Crystal, Space group, Functional, Result
B19 TiPd, Pmma, DFT-PBEsol, unit cell volume (Z = 2) 60.37 Å³
CdCu2SiS4, Pmn21, DFT-r2SCAN, volume of the unit cell 305.8 Å³; number of atoms in the cell 16
MoCo₂, Cmcm, DFT-r2SCAN, volume of the conventional unit cell 147.1 Å³; number of atoms in the cell 12
NaZnNi₂O₄, C2/m, DFT-r2SCAN, volume of the conventional unit cell (Z = 4) 303.0 Å³; volume per atom 9.470 Å³